Simulation summary

Formula & Space group & Functional & Effective mass of electrons [m0] \\
\hline
Li$_2$PbTeO$_6$ & Pnn2, no. 34 & r2SCAN meta-GGA & 0.46 \\
Cs2CdTe2 & Ibam & r²SCAN+rVV10 & 0.27 \\